Computed values

PET-OMAD-S (machine-learned potential) run on Cu2ZnSnS4 in I-4, +2.4% biaxial strain in the (001) plane finished: softest optical mode frequency at q = 0 (negative if unstable) = 73.66 1/cm
HISS+SOC run on LaThN2I in No. 11, 2 GPa finished: softest optical mode frequency at q = 0 (negative if unstable) = 41.21 1/cm
PBEsol run on Hf2PdGa in No. 225 finished: softest optical mode frequency at q = 0 (negative if unstable) = -30.02 1/cm
PBEsol run on aluminum monoxycarbide in No. 115 finished: softest optical mode frequency at q = 0 (negative if unstable) = 298.2 1/cm
MACE-MPA-0 (machine-learned potential) run on Pd2AuIn in No. 123 finished: softest optical mode frequency at q = 0 (negative if unstable) = 84.33 1/cm
PBEsol run on rutile vanadium dioxide in No. 136, under uniaxial strain of +1% in the [110] direction finished: softest optical mode frequency at q = 0 (negative if unstable) = -235.0 1/cm
r²SCAN+D3(BJ) run on K2PBr5 in No. 107 finished: softest optical mode frequency at q = 0 (negative if unstable) = 19.31 1/cm, mean high-frequency relative permittivity = 3.544, directionally averaged long-wavelength refractive index = 1.883, birefringence n∥ − n⊥ relative to the optic axis = -0.251
SevenNet-l3i5 (machine-learned potential) run on Ba3Au2Zn2As4 in No. 164 finished: softest optical mode frequency at q = 0 (negative if unstable) = 28.49 1/cm
PBEsol run on TiMo2AlC2 in No. 194 finished: softest optical mode frequency at q = 0 (negative if unstable) = 69.92 1/cm, basal-plane resistivity due to electron-phonon scattering at room temperature = 35.92 uOhm cm, c-axis ρe-ph at room temperature = 84.05 uOhm cm, λ = 0.458, 300 K electron mean free path = 3.935 nm
rVV10 run on 2H-niobium disulphide, +2.25% [1-100]/[0001] shear strain finished: softest optical mode frequency at q = 0 (negative if unstable) = 31.08 1/cm
PBEsol run on Sn5S2Te3 in Cm, -1% biaxial strain in the (001) plane finished: softest optical mode frequency at q = 0 (negative if unstable) = 32.25 1/cm
PBEsol run on tialite (aluminium titanate), (100) biaxial strain, ε = -0.75% finished: softest optical mode frequency at q = 0 (negative if unstable) = 176.7 1/cm, mean high-frequency relative permittivity = 4.153, directionally averaged long-wavelength refractive index = 2.038; vs measured: unstrained Al2TiO5 (orthorhombic, Cmcm): refractive index = 1.98 (at 589 nm, least principal value)
GAM run on gallium(III) nitride, (10-10) biaxial strain, ε = +1% finished: softest optical mode frequency at q = 0 (negative if unstable) = 129.9 1/cm, mean high-frequency relative permittivity = 6.015, directionally averaged long-wavelength refractive index = 2.453; vs measured: unstrained GaN (P63mc): electronic permittivity = 5.47 (from refractive index squared); unstrained GaN (wurtzite, P63mc): refractive index = 2.3 (at 1550 nm)
PET-OMAD-S+D3(BJ) (machine-learned potential) run on Li2TiI6 in R-3, on the lattice of Li2HfI6 finished: softest optical mode frequency at q = 0 (negative if unstable) = 47.69 1/cm
PBEsol run on ordered Mg0.25Hg0.75S0.5Se0.5 in No. 160 finished: softest optical mode frequency at q = 0 (negative if unstable) = -81.23 1/cm
PET-OMat-S (machine-learned potential) run on Zn6SeTe5 in No. 115 finished: softest optical mode frequency at q = 0 (negative if unstable) = 35.53 1/cm